crystal, space group, functional, remark, total magnetization [μB per formula unit]
AgBa2Sb, Fm-3m, r2SCAN+rVV10, -, 0.00
gadolinium pyrosilicate, P-1, r²SCAN, the magnetic order is undecided, 0.00
mcconnellite (cuprous chromite), -, RPBE, in its own antiferromagnetic order, 0.00
AuMnSb, P4/nmm, PBEsol, not the ground state, 3.13